Within DFT-HSE06, monoclinic Ag₄CdFe₂SnO₈ (C2/m, No. 12) is found to have a density of 6.84 g/cm³ and an energy above competing phases of 33 meV/atom.
Within r2SCAN+rVV10, rhombohedral AgHIBr (R3m, No. 160) is found to have an electron mass (in the ab plane) of 0.36 m_e and an electron mass (along c) of 0.24 m_e.
tetragonal FeCo₅Zn₂B₂ (P4/mbm, No. 127) was studied in DFT-r2SCAN, where its electrons per atom (filled shells, B 2p) equals 2.9 and its band centre from the Fermi level (filled shells, B 2p) equals -4.69 eV.
Within r2SCAN+D3(BJ), triclinic TlIn₃H₄Se₄ (P1, No. 1) is found to have a mean electron effective mass of 0.27 electron masses.